DFT results

Compound & Symmetry & Functional & Result \\
\hline
La4OsRhCl2 & P2/m, monoclinic & r2SCAN+rVV10 & D(EF) with spin-orbit interaction 0.39 per eV per atom; cohesive energy per atom with spin-orbit coupling (SOC) 5.40 eV per atom \\
elemental bismuth-IV & - & r2SCAN+rVV10 & D(EF) with spin-orbit interaction 0.51 per eV per atom \\
FeIr & Cm, monoclinic & DFT-r2SCAN & D(EF) with spin-orbit interaction 0.74 per eV per atom; cohesive energy per atom with spin-orbit coupling (SOC) 5.59 eV per atom \\
CaEuPd4Tl2 & P-6m2, hexagonal & DFT-r2SCAN & D(EF) with spin-orbit interaction 0.68 per eV per atom \\
LaPu2I6 & C2/m & r2SCAN+rVV10 & D(EF) with spin-orbit interaction 0.62 per eV per atom \\
Ta2NbRu & Fm-3m, cubic & DFT-r2SCAN & D(EF) with spin-orbit interaction 0.58 per eV per atom; cohesive energy per atom with spin-orbit coupling (SOC) 7.17 eV per atom \\
V3InSb5 & P6/mmm, hexagonal & r2SCAN+rVV10 & D(EF) with spin-orbit interaction 0.51 per eV per atom \\
Mo2Ni5Pt5 & C2/m, monoclinic & DFT-r2SCAN & D(EF) with spin-orbit interaction 0.82 per eV per atom \\